Zr2TeS3 (C2/m), calculated at 600 K
functional: r²SCAN+rVV10
median speed (heat carriers along the best direction): 2.1 km/s
median lifetime (heat carriers along the best direction): 8.0 ps

CaSc2Te4 (P2/m), calculated at 300 K
functional: r²SCAN+rVV10
median speed (heat carriers along the best direction): 1.4 km/s
median lifetime (heat carriers along the best direction): 16 ps

W3MoSe4S4 (P-6m2), calculated at 300 K
functional: r²SCAN+rVV10
median speed (heat carriers along the worst direction): 1.4 km/s
median lifetime (heat carriers along the worst direction): 100 ps

SrGe3S4 (Pm), calculated at 600 K
functional: r2SCAN
median speed (heat carriers along the worst direction): 1.5 km/s
median lifetime (heat carriers along the worst direction): 3.7 ps